DFT results

RbSb2Se4 (space group P-1) | r2SCAN+rVV10 | E_hull 0.0 meV atom⁻¹ | crystal binding energy relative to isolated atoms 3.05 eV atom⁻¹ | theoretical density 5.12 g/cc | ΔHf (incl. SOC) -0.586 eV atom⁻¹
Ra2CdGe2O7 (space group P-42_1m) | DFT (r2SCAN) | E_hull 0.0 meV atom⁻¹ | crystal binding energy relative to isolated atoms 4.89 eV atom⁻¹ | theoretical density 6.28 g/cc | ΔHf (incl. SOC) -2.254 eV atom⁻¹
CaMg2BiP (space group P3m1) | r2SCAN+rVV10 | E_hull 65 meV atom⁻¹ | crystal binding energy relative to isolated atoms 3.24 eV atom⁻¹ | theoretical density 4.30 g/cc | ΔHf (incl. SOC) -0.844 eV atom⁻¹
C12H14N8S2 (space group C2/c) | r2SCAN+rVV10 | E_hull 277 meV atom⁻¹ | crystal binding energy relative to isolated atoms 4.65 eV atom⁻¹ | theoretical density 1.56 g/cc
Sc7BBr12 (space group R-3) | r2SCAN+rVV10 | E_hull 0.0 meV atom⁻¹ | crystal binding energy relative to isolated atoms 4.42 eV atom⁻¹ | theoretical density 4.25 g/cc
Na2MgI2Br2 (space group Cmmm) | r2SCAN+rVV10 | E_hull 24 meV atom⁻¹ | crystal binding energy relative to isolated atoms 2.97 eV atom⁻¹ | theoretical density 3.75 g/cc | ΔHf (incl. SOC) -1.540 eV atom⁻¹
C10H10BrNO3S (space group P-1) | r2SCAN+rVV10 | E_hull 287 meV atom⁻¹ | crystal binding energy relative to isolated atoms 4.77 eV atom⁻¹ | theoretical density 1.87 g/cc
Ti2OsPtSb2 (space group I-42d) | DFT (r2SCAN) | E_hull 0.0 meV atom⁻¹ | crystal binding energy relative to isolated atoms 5.48 eV atom⁻¹ | theoretical density 10.26 g/cc | ΔHf (incl. SOC) -0.755 eV atom⁻¹
Cs3VF8 (space group P63mc) | DFT (r2SCAN) | E_hull 28 meV atom⁻¹ | crystal binding energy relative to isolated atoms 4.14 eV atom⁻¹ | theoretical density 4.02 g/cc
CeUPo4 (space group Imm2) | r2SCAN+rVV10 (remark: Two compounds that might be among its lowest competing phases, U11Po20 (structure by analogy, space group P4, with 31 atoms in its primitive cell) and Ce10Po19 (structure by analogy, space group P4_2/n, with 58 atoms in its primitive cell), went uncalculated, so the energy above the hull may be too low) | E_hull 16 meV atom⁻¹
ZnSn2F6 (space group P2_1/c) | DFT (r2SCAN) | E_hull 22 meV atom⁻¹ | crystal binding energy relative to isolated atoms 3.92 eV atom⁻¹ | theoretical density 4.21 g/cc | ΔHf (incl. SOC) -2.439 eV atom⁻¹
Rb2NpO2F4 (space group C2/m) | DFT (r2SCAN) | E_hull 0.0 meV atom⁻¹ | crystal binding energy relative to isolated atoms 4.91 eV atom⁻¹ | theoretical density 5.33 g/cc | ΔHf (incl. SOC) -3.250 eV atom⁻¹